Task: estimate the rev-vdW-DF2 result for CdSnO2 (P4/nmm, #129).
Answer: unit cell volume (Z = 2) 161.1 Å³

Task: estimate the HSE06 result for LaGe (lanthanum monogermanide) (Cmcm, #63).
Answer: unit cell volume 215.4 Å³ and number of atoms in the cell 8

Task: estimate the r2SCAN result for Hf2Nb2Zn (I4/mmm, #139).
Answer: unit cell volume (10 atoms) 187.8 Å³

Q: What does PBEsol give for Y6LuGaO (F-43m, #216)?
A: The unit cell volume is 900.8 Å³ and the number of formula units Z is 4.

Task: estimate the r2SCAN result for ZnGaAsS (R3m, #160).
Answer: unit cell volume (hexagonal axes, Z = 3) 255.2 Å³ and volume per atom 21.27 Å³

Q: What does PBEsol give for Rb2KTlCl4 (P2/m, #10)?
A: The unit cell volume (Z = 1) is 264.1 Å³.

Task: estimate the r²SCANh result for Sr8Pt8PoTe7O48 (P312, #149).
Answer: unit cell volume 1022 Å³, number of formula units Z 1 and volume per atom 14.19 Å³

Task: estimate the PBEsol result for Be2Ge2PSbAs2 (P1, #1).
Answer: unit cell volume 323.9 Å³, number of formula units Z 2 and volume per atom 20.24 Å³

Q: What does rigid-ion Morse (force field) give for Ba3Sc4O9 (R-3, #148)?
A: The unit cell volume (hexagonal axes, Z = 3) is 699.8 Å³ and the volume per atom is 14.58 Å³.

Q: What does r²SCAN+D3(BJ)-ATM+SOC give for Mo3S2Se3Te (Cm, #8)?
A: The unit cell volume (18 atoms) is 372.8 Å³.

Q: What does r²SCAN+U give for MnFeV2O6 (P1)?
A: The unit cell volume (10 atoms) is 105.0 Å³.

Q: What does r2SCAN give for B2Al4N3As3 (P3m1, #156)?
A: The unit cell volume is 167.3 Å³, the number of formula units Z is 1 and the volume per atom is 13.94 Å³.

Q: What does r2SCAN give for Cs5CI4 (P-1)?
A: The unit cell volume is 962.8 Å³ and the number of formula units Z is 2.

Task: estimate the PBE+D3(BJ) result for TaMoS4 (Pmmn, #59).
Answer: unit cell volume (Z = 2) 216.5 Å³

Task: estimate the r2SCAN result for PbO2 (I41/amd).
Answer: unit cell volume 193.3 Å³, number of formula units Z 4 and volume per atom 16.11 Å³

Q: What does HSE06 give for Sr2HfZrO6 (Pm, #6)?
A: The unit cell volume is 186.0 Å³, the number of formula units Z is 1 and the volume per atom is 18.60 Å³.